Q: What does GGA-PBEsol give for Ag2 Rb1 Se2 (space group P4/mmm)?
A: The magnetic moment is 0.00 μB/formula unit.

Q: What does HSE06 hybrid DFT give for Sc16PoTe8S15 (space group Cmm2)?
A: The magnetic moment is 0.00 μB/formula unit.